DFT results

crystal & symmetry & functional & result \\
\hline
KPt$_{2}$ intermetallic & Fd$\bar{3}$m & GGA-PBE & unit cell volume (Z = 8) 479.5 Å³ \\
CSiW$_{2}$ & P$\bar{6}$m2 & GGA-PBEsol & unit cell volume (Z = 1) 49.64 Å³; volume per atom 12.41 Å³ \\
K2NaGaAs2 & Ibam & HSE06+D3 & unit cell volume 607.0 Å³; number of formula units Z 4 \\
rhodium thallium boride (Rh$_{3}$TlB$_{2}$) & R$\bar{3}$m & r²SCAN+rVV10 & volume of the unit cell (hexagonal axes) 481.3 Å³; number of formula units Z 6; volume per atom 13.37 Å³ \\
hafnium titanium boride (HfTi$_{2}$B$_{6}$) & P6/mmm & r²SCAN & unit cell volume (Z = 1) 81.09 Å³ \\
rubidium sodium oxide (RbNa$_{3}$O$_{2}$) & P4/nmm & r²SCAN & cell volume V 379.0 Å³; number of formula units Z 4 \\
calcium technetium oxide (Ca$_{4}$Tc$_{5}$O$_{20}$) & C2/c & r²SCAN & cell volume 1575 Å³; number of atoms in the cell 116 \\
trigonal Mg$_{3}$Sb$_{2}$ & - & SevenNet-l3i5+D3(BJ) (machine-learned potential) & cell volume V 127.5 Å³; number of atoms in the cell 5 \\